r2SCAN+rVV10 gives the (110) surface of CsGeSe2 [C2/m] a surface energy of 0.23 J/m². DFT-r2SCAN gives the (10-10) surface plane of rhombohedral Pd₃C [R-3c] a surface energy of 1.55 J/m². DFT-r2SCAN predicts that the (1 1 3) surface plane of tetragonal TiTaPt₄Zn₂ [P4/mmm] has a surface energy of 1.73 J/m². DFT-r2SCAN predicts that the (1 0 0) surface plane of monoclinic IrSbP [P2₁/c] (top layer Sb, then Ir) has a surface energy of 1.25 J/m². PET-MAD-S 1.6 (machine-learned potential) gives the (0 1 0) surface plane of orthorhombic BaIr₂In₅ [Immm] (thickness t = 11.8 Å) a surface energy of 0.86 J/m². DFT-r2SCAN gives the (0 0 1) surface plane of tetragonal AgCuCdSiTe₄ [I-4] (remark: may be polar) a surface energy of 0.45 J/m². DFT-r2SCAN predicts that the (1 1 3) surface plane of tetragonal VRu₃Si₂ [P4/nmm] has a surface energy of 1.98 J/m². r2SCAN+rVV10 gives the (1 0 0) surface plane of monoclinic CaMgCl₄ [P2/m] a surface energy of 0.42 J/m². DFT-r2SCAN predicts that the (10-10) surface plane of hexagonal Mg₂Au [P6₂22] has a surface energy of 0.82 J/m². DFT (LDA) predicts that the (102) surface of Pd3Zn [P4/mmm] has a surface energy of 1.77 J/m². DFT-r2SCAN gives the (1 1 0) surface plane of orthorhombic Nb₃C [Pmmn] a surface energy of 2.76 J/m². r2SCAN+rVV10 gives the (1 1 0) surface plane of monoclinic CaTm₂Te₄ [P2/m] a surface energy of 0.61 J/m². WC gives the (1 0 0) surface plane of orthorhombic AgF₃ [Pnma] (thickness t = 8.6 Å) (remark: doubtful: it includes the strain energy of another functional's geometry) a surface energy of 0.42 J/m². DFT-r2SCAN gives the (1 0 1) surface plane of tetragonal SrRuO₃ [I4/mcm] (top layer half a layer of Ru, then O) a surface energy of 1.48 J/m². DFT-r2SCAN gives the (105) surface of Mg2BeSi3P6 [I-42d] (remark: may be polar) a surface energy of 0.96 J/m². r2SCAN+rVV10 gives the (1 1 1) surface plane of tetragonal KSn₂Br₅ [I4/mcm] a surface energy of 0.26 J/m². r2SCAN+rVV10 predicts that the (1 3 0) surface plane of orthorhombic PbBi₃S₆ [Cmc2₁] (remark: perhaps lowered by a distortion) has a surface energy of 0.30 J/m². r2SCAN+rVV10 gives the (1 0 0) surface plane of tetragonal RbAlTe₂ [I4/mcm] a surface energy of 0.31 J/m². DFT-r2SCAN gives the (1 -1 0) surface plane of triclinic NaTl₃Cr₂V₂Cl₁₂ [P1] (remark: may be polar) a surface energy of 0.12 J/m². DFT-r2SCAN predicts that the (1 0 1) surface plane of tetragonal VWSn [I4/mmm] (thickness t = 6.2 Å) has a surface energy of 2.17 J/m². DFT-r2SCAN gives the (1 1 3) surface plane of tetragonal Cr₅B₄ [P4₂/mmc] a surface energy of 2.73 J/m². r2SCAN+rVV10 predicts that the (101) surface of HgAl2Te4 [I-4] (another cut) has a surface energy of 0.47 J/m². DFT-r2SCAN gives the (3 3 1) surface plane of cubic Mn₂NbSn [Fm-3m] a surface energy of 1.46 J/m². DFT-r2SCAN predicts that the (100) surface of NaTl2InF6 [Fm-3m] has a surface energy of 0.34 J/m². DFT-r2SCAN predicts that the (111) surface of Bi12RuO20 [I23] (remark: may be polar) has a surface energy of 0.57 J/m². r2SCAN+rVV10 gives the (110) surface of Ta3Al2N [P4132] a surface energy of 2.62 J/m². DFT-r2SCAN gives the (2 0 1) surface plane of monoclinic Ag₂CrO₂(PO₄) [C2/m] (top layer Ag₂O, then 3 O) a surface energy of 0.30 J/m². In the lab, Cu0.4Au0.6 (alloy) shows a mean surface energy of 0.91 J/m² (1123 K). DFT-r2SCAN gives the (0 0 1) surface plane of orthorhombic Au₃Cu₂ [Immm] (thickness t = 22.5 Å) a surface energy of 1.13 J/m². DFT-r2SCAN predicts that the (001) surface of Dy2RhGa3 [Cm] has a surface energy of 1.20 J/m². DFT-r2SCAN gives the (0 1 0) surface plane of wolframite-type MgWO₄ [P2/c] (top layer 2 O, then Mg) a surface energy of 0.66 J/m². DFT-r2SCAN predicts that the (10-1) surface of Y2W2C3 [C2/m] has a surface energy of 2.33 J/m². DFT-r2SCAN gives the (0 0 1) surface plane of tetragonal MgPt₅As [P4/mmm] (top layer half a layer of As, then 2 Pt) a surface energy of 1.16 J/m².